Computed values

Task: estimate the r²SCAN+rVV10 result for monoclinic Lu2Na2B2TeO10 (P2_1/c, No. 14).
Answer: net magnetic moment 0.00 μB/atom